Computed values

At the r2SCAN0 level, hexagonal La2O3 (space group P-3m1) shows a unit-cell volume of 81.40 Å³ and a number of formula units Z of 1.
At the vdW-DF2 level, W2HfTa (space group Fm-3m) shows a unit-cell volume of 300.2 Å³, a number of atoms in the cell of 16 and a volume per atom of 18.76 Å³.
According to TM, hexagonal NiSrO3 has a unit-cell volume (10 atoms) of 118.2 Å³.
According to HSE06 hybrid DFT, W3Ti (space group P4/nmm) has a unit-cell volume (Z = 2) of 128.2 Å³.
According to SevenNet-0 (machine-learned potential), LiLa2CuO2S2 (space group P-4m2) has a unit-cell volume of 138.3 Å³ and a number of formula units Z of 1.
At the r2SCAN meta-GGA level, Ni2ErB2 (space group C2/c) shows a unit-cell volume (Z = 4) of 235.2 Å³ and a volume per atom of 11.76 Å³.
According to DFT (PBEsol), PdNiMgSrSi2 (space group P2/m) has a unit-cell volume of 217.1 Å³ and a number of formula units Z of 2.
At the DFT (PBE) level, Mn3Li2Si2O8 (space group P1) shows a unit-cell volume of 184.2 Å³, a number of formula units Z of 1 and a volume per atom of 12.28 Å³.
At the r2SCAN meta-GGA level, kutnohorite MnCaC2O6 shows a unit-cell volume (hexagonal axes) of 336.9 Å³, a number of formula units Z of 3 and a volume per atom of 11.23 Å³.
According to DFT (PBE), Ni2Pd2GeSi (space group P-6) has a unit-cell volume (18 atoms) of 239.0 Å³.
At the r2SCAN meta-GGA level, Ga3InP3As (space group P3m1) shows a unit-cell volume of 177.7 Å³ and a number of atoms in the cell of 8.
According to HSE06 hybrid DFT, Ge3Si (space group P21/m) has a unit-cell volume of 353.9 Å³, a number of formula units Z of 4 and a volume per atom of 22.12 Å³.
At the DFT (PBEsol) level, SnGeSi2O8 (space group P1) shows a unit-cell volume of 185.4 Å³, a number of formula units Z of 1 and a volume per atom of 15.45 Å³.
At the DFT (PBEsol) level, In4Cu2Ag (space group R-3m) shows a unit-cell volume (hexagonal axes) of 425.7 Å³ and a number of formula units Z of 3.
According to r2SCAN+rVV10, Th3N3BrF2 (space group R-3m) has a unit-cell volume (hexagonal axes) of 994.7 Å³ and a number of atoms in the cell of 54.
According to DFT (PBE), La3V4O12 (space group Im-3) has a unit-cell volume (38 atoms) of 456.4 Å³.
At the r2SCAN meta-GGA level, HfU2Na2S6 (space group C2/m) shows a unit-cell volume of 540.8 Å³, a number of formula units Z of 2 and a volume per atom of 24.58 Å³.
According to DFT-LDA, L10 PdAg has a unit-cell volume of 30.13 Å³ and a number of atoms in the cell of 2.
According to DFT (PBEsol), LiSb2 (space group Cmcm) has a unit-cell volume of 282.1 Å³ and a number of atoms in the cell of 12.
At the HSE06+D3(BJ) level, SnHfS2Te2 (space group P3m1) shows a unit-cell volume of 148.8 Å³ and a number of atoms in the cell of 6.
At the r2SCAN meta-GGA level, PdBa2H6 (space group I4/mmm) shows a unit-cell volume (18 atoms) of 266.8 Å³.
At the DFT (PBEsol) level, HfPt2Ge2 (space group I4/mmm) shows a unit-cell volume of 169.6 Å³, a number of atoms in the cell of 10 and a volume per atom of 16.96 Å³.
At the HSEsol level, Pt2W3Mo3 (space group C2) shows a unit-cell volume of 243.3 Å³ and a number of atoms in the cell of 16.
At the DFT (PBEsol) level, AlBNAs (space group Pmm2) shows a unit-cell volume of 48.66 Å³ and a number of formula units Z of 1.